VP2 (vanadium diphosphide) (No. 12) was studied in r2SCAN meta-GGA, where its shortest center-to-vertex distance in the V coordination polyhedron equals 2.418 Å and its largest V–ligand distance in the first coordination shell equals 3.112 Å.